Simulation summary

| Formula | Space group | Functional | Result |
|---|---|---|---|
| PdPt₆Ti | P4/mmm | HISS | conventional cell volume 118.5 Å³; number of atoms in the cell 8 |
| WCrSi4 | Cmmm | PBEsol | conventional cell volume (12 atoms) 151.2 Å³ |
| NiO₄Rb₅ | Pbca | r2SCAN+U | conventional cell volume 1777 Å³; number of formula units Z 8; volume per atom 22.21 Å³ |
| AsClNi₂ | P4mm | LDA | conventional cell volume 62.25 Å³; number of atoms in the cell 4 |